Calculated properties

Sr12Al14O33 (space group I-4) by DFT (r2SCAN) → electron density of states mass 0.52 m_e, effective density of conduction states at 300 K 9.4e+18 per cm³, distance to the next conduction band 1.16 eV, hole density of states mass 25 m_e, effective density of valence states at 300 K 3.1e+21 per cm³, distance to the next valence band 0.00 eV
KInAg2F4 (space group Pm) by DFT-PBEsol → lowest optical phonon at the zone centre (negative if imaginary) 27.83 cm⁻¹
BaIr2BP (space group I4mm) by DFT (r2SCAN) → field gradient Vzz (Ba) -14.3 ×10²¹ V/m², field gradient's asymmetry (Ba) 0.00, quadrupole coupling size (Ba) 81.6 MHz, highest NQR line (Ba) 40.8 MHz, field gradient Vzz (B) 1.21 ×10²¹ V/m², field gradient's asymmetry (B) 0.00
YBiTe3 (space group R3m) by r2SCAN+rVV10 → volume 34.5 Å³ per atom
o'-P2O5 (space group Pnma), self-trapped electron by r2SCAN+rVV10 → hopping barrier 1.26 eV
WS2, F migration by the interstitial mechanism, bulk 2H, charge -1 by DFT (r2SCAN) (remark: r2SCAN's barrier changed by -0.12 eV from the smaller supercell to the larger, so it may not be converged in the cell's size; this method missed its lab check) → migration barrier (within the (0 0 1) plane) 1.29 eV
Hf2RhAu (space group C2/m) by DFT (r2SCAN) → states at the Fermi level 0.51 per eV per atom
NiPtTeO6 (space group P4_2nm) by hybrid DFT (HSE06) → calculated band gap 2.19 eV
CdGe7Te8 (space group R3m) by r2SCAN+rVV10 → shear modulus 22 GPa, Young's modulus 56 GPa
Pb2SnO4 (space group P4_2/mbc) by DFT (r2SCAN) → mean on site force constant (Pb) 161 N/m, mean on site force constant (Sn) 391 N/m, mean on site force constant (O) 174 N/m
Mg2Co3As (space group R-3m) by MS-PBEl → volume 13.5 Å³ per atom
ScZr2Sn2 (space group P4/mbm) by DFT (r2SCAN) → sizes of spin moments (with spin-orbit coupling, Zr) 0.22 μB
Hf3NiRh2Ga2Al (space group Amm2) by DFT (r2SCAN) → calculated band gap with spin-orbit coupling 0.00 eV
Ba2Pd3PtTl2In2 (space group Pm) by DFT (r2SCAN) → calculated band gap 0.00 eV
TaW2Ti (space group Pm) by PET-OMAD-S (machine-learned potential) → shear modulus (Hill average) 58.48 GPa, Young's modulus (Hill average) 160.2 GPa, Poisson's ratio (Hill average) 0.370, longitudinal speed of sound in a polycrystal 4.297 km/s, transverse speed of sound in a polycrystal 1.952 km/s, elastic Debye temperature 259.3 K
Y3CrO6 (space group R-3) by r2SCAN+U → mean electron effective mass 6.20 electron masses